| crystal | symmetry | functional | result |
|---|---|---|---|
| VTaN2 | P-6 | PBEsol | cell volume 123.6 Å³; number of atoms in the cell 12 |
| IrAgS2 | R-3m | r2SCANh | cell volume (hexagonal axes) 468.7 Å³; number of formula units Z 6 |